DFT results

When AgAlAu (Cmcm) is calculated with r²SCAN, the plasma frequency is 7.53 eV, the rms Fermi velocity is 12.6 ×10⁵ m/s, the resistivity times mean free path is 11.3 ×10⁻¹⁶ Ω m², the lowest plasma frequency is 6.85 eV, the highest plasma frequency is 7.88 eV and the resistivity times mean free path along best axis is 10.1 ×10⁻¹⁶ Ω m².